Computed values

C22H30O4S2Si2 (P-1) was studied in r2SCAN+rVV10 shifted to the HSE06 gap, where its calculated onset above band gap equals 0.00 eV, its onset of direct absorption at 10 per μm equals 3.25 eV and its direct absorption at 589 nm equals 0.00 per μm.
Within HSE06 hybrid DFT, NbO4V (C222_1, no. 20) is found to have a calculated band gap of 1.11 eV.
Holes in Ag4CdS7Si2 (Cc, no. 9) was studied in r2SCAN + spin-orbit coupling, where its highest power factor over relaxation time (300 K) equals 6.5 ×10¹⁰ W/(m K² s), its highest power factor over relaxation time (600 K) equals 9.2 ×10¹⁰ W/(m K² s) and its highest power factor over relaxation time (900 K) equals 9.8 ×10¹⁰ W/(m K² s).
Within full matrix elements in PBEsol, on HSE06's bands, MgO3Zn2 (Immm, no. 71) (carriers: electrons) is found to have an electron mobility from full matrix elements of 290 cm²/(V s).
Mg incorporated on the Cu sublattice in copper tantalum telluride (P-43m, no. 215) was studied in r2SCAN+rVV10 with HSE06 band edges (remark: further charges may be stable), where its unpaired electrons (charge +1) equals 0.00 and its unpaired electrons (charge 0) equals 1.
C2NO3Ti6 (C2/m, no. 12) was studied in r2SCAN meta-GGA, where its unscreened plasma energy of free electrons equals 5.20 eV, its least unscreened plasma energy over polarisations equals 2.84 eV, its lowest plasmon equals 12.11 eV, its plasmonic quality −ε1/ε2 at 633 nm equals 0.27, its sunlight absorbed by an opaque piece equals 35 % and its daylight through a 10 nm film equals 34 %.
Within r2SCAN meta-GGA, AgF8Hg2Pd (P2/m, no. 10) is found to have a formation energy of -1.47 eV/atom.
Pr(NH2SO3)3·2H2O (P-1, no. 2) was studied in HSE06 hybrid DFT (remark: 4f levels left out), where its calculated band gap equals 7.43 eV.
Within r2SCAN+rVV10, the 119Sn Mössbauer spectrum of In3SnI5 (P21/c) is found to have an isomer shift against CaSnO3 or SnO2 (Sn) of 3.90 mm/s, a quadrupole splitting (Sn) of 0.17 mm/s, a field gradient Vzz (Sn) of -1.84 ×10²¹ V/m² and a field gradient's asymmetry (Sn) of 0.97.
Within r2SCAN meta-GGA, Zn2InGa3 (C2/m) is found to have an interband ε2 (3 eV) of 13 and an interband ε2 (5 eV) of 2.7.
CoGeS3 (C2221) was studied in r2SCAN meta-GGA, where its density equals 3.59 g/cm³, its energy above competing phases equals 23 meV/atom and its cohesive energy equals 3.93 eV/atom.
K3Na2O6Os (C2/m, no. 12) was studied in r2SCAN meta-GGA, where its mean electron effective mass equals 3.00 m_e.